Al2O5Sr2 (C2/m) by DFT (r2SCAN) → cell volume 229.4 Å³, number of formula units Z 2
CdCu2GeSTe3 (Cm) by hybrid DFT (HSE06) → cell volume 423.3 Å³, number of formula units Z 2
Fe2Mn5O4S4 (I-4m2) by DFT (r2SCAN) → cell volume (Z = 2) 475.8 Å³
Al4CuFe3 (I4/mmm) by DFT (r2SCAN) → cell volume 199.8 Å³, number of formula units Z 2
ClLaSe (Pnma) by r2SCAN+D3 → cell volume 300.7 Å³, number of formula units Z 4, volume per atom 25.06 Å³
Cd (elemental cadmium) (Fm-3m) by PET-OMat-S (machine-learned potential) → cell volume (4 atoms) 90.65 Å³
Fe4C (P-43m) by DFT-PBE → cell volume 57.21 Å³, number of formula units Z 1
BaH5Li2Rb (P4/mmm) by DFT-PBE → cell volume (9 atoms) 136.8 Å³
C2H4O2N2 (P-1) by r2SCAN+D4 → cell volume 82.40 Å³, number of formula units Z 1
LiBiTi2O6 (P4/mmm) by SevenNet-0 (machine-learned potential) → cell volume (Z = 1) 117.6 Å³, volume per atom 11.76 Å³
C2Mo2Zr (Immm) by DFT (r2SCAN) → cell volume 134.4 Å³, number of atoms in the cell 10
FeOsZn (P4/nmm) by DFT (r2SCAN) → cell volume (Z = 2) 80.64 Å³
Cd2O6PuZn (R3) by DFT (r2SCAN) → cell volume (hexagonal axes) 380.1 Å³, number of atoms in the cell 30
Y-124 (Y124) by r2SCAN+D4 → cell volume 399.3 Å³, number of atoms in the cell 30
HfSn3Zr4N2 (Fmmm) by DFT (r2SCAN) → cell volume 778.7 Å³, number of atoms in the cell 40, volume per atom 19.47 Å³
GaInN2 (P-62m) by r2SCAN+rVV10 → cell volume 203.0 Å³, number of formula units Z 3, volume per atom 16.92 Å³